Calculated properties

1. Sc16Mo7SeO48 (space group Fmmm): r2SCANh conventional cell volume 3312 Å³, number of formula units Z 4
2. SiO2 (space group P6422): r²SCAN conventional cell volume (Z = 3) 122.8 Å³, volume per atom 13.65 Å³
3. NiSiS (space group Pca21): r2SCAN+rVV10 volume of the unit cell (Z = 4) 166.1 Å³
4. RbCaPS4 (space group P21/m): r2SCAN+rVV10 cell volume (14 atoms) 355.5 Å³
5. antiperovskite Mn3CuN (space group Pm-3m): r²SCAN unit cell volume 60.95 Å³, number of formula units Z 1
6. TiNb2Cd (space group P42/mmc): r²SCAN unit cell volume 145.3 Å³, number of atoms in the cell 8, volume per atom 18.16 Å³
7. BaAuGa3 (space group I4mm): r²SCAN unit cell volume 226.3 Å³, number of formula units Z 2
8. TiZn (space group P4/mmm): DFT-LDA unit cell volume 28.58 Å³, number of formula units Z 1
9. Ga3BP4 (space group P-4m2): r²SCAN unit-cell volume (Z = 1) 143.4 Å³
10. Pd3HgTl2 (space group P6/mmm): r²SCAN cell volume (Z = 1) 128.1 Å³
11. Zr3C2Bi2 (space group R-3m): r²SCAN unit cell volume (hexagonal axes, 21 atoms) 427.6 Å³, volume per atom 20.36 Å³
12. Sc3HfSi8 (space group Pmm2): r²SCAN volume of the unit cell (Z = 1) 199.7 Å³